Calculated properties

formula & space group & functional & Fröhlich effective mass for holes [m0] & Fröhlich effective mass for electrons [m0] \\
\hline
ordered InAs0.75P0.25 & No. 215 & r2SCAN meta-GGA & 0.39 & 0.027 \\